According to r²SCAN, Heusler SnPd₂Y has a r2SCAN electrical resistivity anisotropy ratio (max/min) of 1.00, a phonon contribution to the resistivity at 77 K (Ziman formula, r2SCAN meta-GGA) of 24.75 uOhm cm, a phonon-limited temperature coefficient of resistivity α (r2SCAN, 300 K) of 0.336 % per K, a Drude mean free time of electrons at 300 K from the r2SCAN functional of 2.3 fs and a r2SCAN plasma frequency of 4.56 eV.